Compound & Space group & Method & Result \\
\hline
monoclinic YCe2Tl3S6 & C2/m & r²SCAN+rVV10 shifted to the HSE06 gap & computed absorption onset energy minus bandgap 0.36 eV; threshold energy for direct absorption of 10 per micrometer 5.00 eV; direct contribution to the absorption coefficient at 589 nm 0.00 per μm; ideal solar conversion efficiency of a 0.5 micron thick PV cell without phonon-assisted absorption 5.7 % \\
Ba2Bi2O2S3 & C2/m & r²SCAN+rVV10 shifted to the HSE06 gap & computed absorption onset energy minus bandgap 0.15 eV; threshold energy for direct absorption of 10 per micrometer 3.13 eV; direct contribution to the absorption coefficient at 589 nm 0.00 per μm; ideal solar conversion efficiency of a 0.5 micron thick PV cell without phonon-assisted absorption 13.5 % \\
GeP2Se6 & R3 & r²SCAN+rVV10 shifted to the HSE06 gap & computed absorption onset energy minus bandgap 0.30 eV; threshold energy for direct absorption of 10 per micrometer 1.68 eV; direct contribution to the absorption coefficient at 589 nm 14 per μm; ideal solar conversion efficiency of a 0.5 micron thick PV cell without phonon-assisted absorption 25.0 % \\
RaSrTe2 & R-3m & r²SCAN+rVV10 shifted to the HSE06 gap & computed absorption onset energy minus bandgap 0.52 eV; threshold energy for direct absorption of 10 per micrometer 3.12 eV; direct contribution to the absorption coefficient at 589 nm 0.00 per μm; ideal solar conversion efficiency of a 0.5 micron thick PV cell without phonon-assisted absorption 4.1 % \\
monoclinic V2CrAg2S6 & C2/m & r²SCAN shifted to the HSE06 gap & computed absorption onset energy minus bandgap 0.26 eV; threshold energy for direct absorption of 10 per micrometer 1.20 eV; ideal solar conversion efficiency of a 0.5 micron thick PV cell without phonon-assisted absorption 20.9 % \\
monoclinic UCs2S2Br4 & C2/m & r²SCAN shifted to the HSE06 gap with spin–orbit coupling & computed absorption onset energy minus bandgap 0.07 eV; threshold energy for direct absorption of 10 per micrometer 3.27 eV; direct contribution to the absorption coefficient at 589 nm 0.00 per μm; ideal solar conversion efficiency of a 0.5 micron thick PV cell without phonon-assisted absorption 14.9 % \\
triclinic Fe9P8O32 & P-1 & r²SCAN+U shifted to the HSE06 gap & computed absorption onset energy minus bandgap 0.40 eV; threshold energy for direct absorption of 10 per micrometer 3.12 eV; direct contribution to the absorption coefficient at 589 nm 0.77 per μm; ideal solar conversion efficiency of a 0.5 micron thick PV cell without phonon-assisted absorption 15.1 % \\
orthorhombic SnCaRa & Pnma & r²SCAN shifted to the HSE06 gap & computed absorption onset energy minus bandgap 0.09 eV; threshold energy for direct absorption of 10 per micrometer 1.34 eV; direct contribution to the absorption coefficient at 589 nm 47 per μm; ideal solar conversion efficiency of a 0.5 micron thick PV cell without phonon-assisted absorption 19.8 % \\